formula & symmetry & functional & result \\
\hline
orthorhombic ZnGeN2 & Pna2_1 & HSE06 & net magnetic moment μ 0.00 μ_B/atom \\
GaUBr5 & C2/c & r²SCAN+U & U–Br nearest-neighbor distance 2.72 Å; Ga–Br nearest-neighbor distance 2.91 Å \\
ZrTi4Fe5 & P4/mmm & r²SCAN & plasma energy 4.92 eV; square root of the mean-square Fermi velocity 4.50 ×10⁵ m/s; interconnect figure of merit ρλ 10.1 ×10⁻¹⁶ Ω m²; minimum plasma energy ħω_p 3.90 eV; maximum Drude plasma frequency 5.35 eV; ρλ product along the best axis 8.56 ×10⁻¹⁶ Ω m² \\
Sc3Ru3As2P & P-62m & r²SCAN & K0 171 GPa \\